Q: What does r²SCAN+rVV10 give for Sn2SSeTe2 (P3m1)?
A: The cell volume is 169.2 Å³, the number of formula units Z is 1 and the volume per atom is 28.20 Å³.

Q: What does r²SCANh give for AuBaO2 (C2/m)?
A: The cell volume (Z = 4) is 286.9 Å³.

Q: What does PBEsol+D3 give for beta-indium(II) selenide?
A: The cell volume is 229.7 Å³, the number of formula units Z is 4 and the volume per atom is 28.72 Å³.

Task: estimate the DFT-PBE result for GeSiO4 (P-421m).
Answer: cell volume 106.4 Å³, number of formula units Z 2 and volume per atom 8.866 Å³

Task: estimate the WC result for VAlMg2O6 (R3).
Answer: cell volume (hexagonal axes, 30 atoms) 292.4 Å³ and volume per atom 9.746 Å³

Q: What does DFT-r2SCAN give for AgSrLi8 (R-3m)?
A: The cell volume (hexagonal axes) is 691.2 Å³ and the number of atoms in the cell is 30.

Q: What does r²SCAN+U give for MnSr2SbO6 (I4/m)?
A: The cell volume is 249.8 Å³ and the number of formula units Z is 2.

Q: What does r²SCAN+rVV10 give for wurtzite-stannite Cu2ZnGeS4 (Pmn21)?
A: The cell volume is 293.1 Å³ and the number of atoms in the cell is 16.

Q: What does SevenNet-l3i5 (machine-learned potential) give for Bi4Sc5Se (Immm)?
A: The cell volume is 514.8 Å³ and the number of atoms in the cell is 20.

Task: estimate the DFT-PBEsol result for Zn3S2Se (I-4m2).
Answer: cell volume 242.3 Å³ and number of formula units Z 2

Task: estimate the r²SCAN+rVV10 result for Tl2ReCl6 (Fm-3m).
Answer: cell volume 923.4 Å³, number of formula units Z 4 and volume per atom 25.65 Å³

Q: What does r²SCAN+rVV10 give for ThPt2La4Te8 (I-4)?
A: The cell volume is 933.6 Å³, the number of atoms in the cell is 30 and the volume per atom is 31.12 Å³.

Q: What does r²SCAN+D3(BJ) give for ZrV2N4 (Cmcm)?
A: The cell volume (28 atoms) is 267.9 Å³.

Q: What does DFT-r2SCAN give for Ca3VN3 (Cmcm)?
A: The cell volume is 443.0 Å³ and the number of atoms in the cell is 28.

Task: estimate the WC result for TiZr2Al (P4/mmm).
Answer: cell volume (4 atoms) 77.29 Å³ and volume per atom 19.32 Å³

Task: estimate the r²SCAN+D3(BJ)-ATM result for Pt10RhIr (C2/m).
Answer: cell volume (Z = 2) 359.9 Å³

Task: estimate the DFT-r2SCAN result for Ti4CuN3 (P6_3/mmc).
Answer: cell volume 175.2 Å³, number of atoms in the cell 16 and volume per atom 10.95 Å³

Task: estimate the SevenNet-l3i5 (machine-learned potential) result for NiPtFeMn (Pmmm).
Answer: cell volume (4 atoms) 50.71 Å³

Q: What does DFT-r2SCAN give for Al2BaSe2Te2 (Cccm)?
A: The cell volume (28 atoms) is 924.2 Å³.

Task: estimate the DFT-r2SCAN result for Cu5Pd5EuK (Cmm2).
Answer: cell volume 406.4 Å³, number of atoms in the cell 24 and volume per atom 16.93 Å³

Q: What does r²SCAN+rVV10 give for Bi2La6Sb3Te (C2/m)?
A: The cell volume is 843.4 Å³, the number of atoms in the cell is 24 and the volume per atom is 35.14 Å³.

Q: What does r²SCAN+U give for CuCd4O5 (P-1)?
A: The cell volume (Z = 1) is 124.2 Å³.

Q: What does PET-OMat-S (machine-learned potential) give for Al10TiNb (P312)?
A: The cell volume is 195.3 Å³ and the number of formula units Z is 1.

Task: estimate the DFT-r2SCAN result for Cu2PtSc3 (P-3m1).
Answer: cell volume (12 atoms) 206.3 Å³ and volume per atom 17.19 Å³